At the r2SCAN level, a (11-21)-oriented ScNiIn surface (P-62m) (slab: large) shows an adsorption energy E_ads of H at the r2SCAN level of -0.903 eV, a r2SCAN-calculated adsorption energy E_ads for CO of -2.01 eV and a r2SCAN adsorption energy of H relative to that of CO of 1.11 eV.
According to r2SCAN, Hf2Zn2GeSi (I4mm) (remark: −0.50 eV and −0.05 eV on other faces) has an adsorption energy E_ads of H at the r2SCAN level of -0.04 eV.